DFT results

We ran r2SCAN on a (111) slab of FeSi-type ZrSb (terminated by Zr over 3 Sb) and found that its work function is 3.9 eV.
We ran r2SCAN on a (201) slab of tetragonal intermetallic MgZr₂Ga₂ (space group No. 127) and found that its work function is 4.2 eV.
We ran r2SCAN on a (101) slab of zircon-type YCrO₄ (terminated by O over CrO and 2 O) and found that its work function is 5.5 eV.
When a (113) slab of tetragonal NiCu₅Ge₂ (nickel copper germanide) (space group No. 123) (NSP calculation) is calculated with r2SCAN, the work function is 4.7 eV.
When a (101) slab of tetragonal intermetallic SrPt₂Al₂ (space group No. 139) (terminated by a half-occupied layer of Sr over Al) is calculated with r2SCAN, the work function is 2.6 eV.
We ran r2SCAN on the (001) surface of Fe7Co (space group C2/m) (ending in Fe over Fe, Fe, Fe and Co) and found that its work function is 3.8 eV.
When a (331) slab of cubic intermetallic MnCo₃ (space group No. 225) is calculated with r2SCAN, the work function is 4.5 eV.
When a (100) slab of tetragonal Ba₅Si₃ (barium silicide) (space group No. 130) (terminated by Ba over Ba and Si) is calculated with r2SCAN, the work function is 2.1 eV.